1. RhCu4Zn in C2/m: r2SCAN interband contribution to ε_2 at 0.5 eV 34, interband contribution to ε_2 at 0.75 eV 29, interband contribution to ε_2 at 1 eV 33, interband contribution to ε_2 at 1.25 eV 31, interband contribution to ε_2 at 1.5 eV 29, interband contribution to ε_2 at 2 eV 27
2. Hf2TiCu4Si4 in C2/m, point defect Cu(Si)⁰ (next to 2 Cu, 4 Hf, 1 Si and 2 Ti), 33-atom supercell, referenced to the pure elements: PET-OMat-S (machine-learned potential) defect formation energy 1.36 eV
3. Pt5In in P-62m: HSEsol volume per atom 15.5 A^3/atom
4. SiO2 in I-42d: r2SCAN first moment of the normalized silicon partial phonon density of states 612 1/cm, first moment of the normalized oxygen partial phonon density of states 545 1/cm
5. Lu4Zr3O12 in P1, conduction electrons: r²SCAN with spin–orbit coupling max. power factor/τ (T = 300 K) 7.9 ×10¹⁰ W/(m K² s), max. power factor/τ (T = 600 K) 8.9 ×10¹⁰ W/(m K² s), max. power factor/τ (T = 900 K) 9.6 ×10¹⁰ W/(m K² s)
6. Sc2CoZn in P4/mmm: r2SCAN interband contribution to ε_2 at 0.5 eV 40, interband contribution to ε_2 at 0.75 eV 40, interband contribution to ε_2 at 1 eV 19, interband contribution to ε_2 at 1.25 eV 14, interband contribution to ε_2 at 1.5 eV 13, interband contribution to ε_2 at 2 eV 13
7. GaSi2Sb in P3: r²SCAN+rVV10 ΔH_f -0.03 eV atom⁻¹
8. W5Mo4 in I4/mmm: EAM (force field) (remark: without LO-TO splitting) maximum zone-center phonon frequency (no LO-TO splitting) 252 1/cm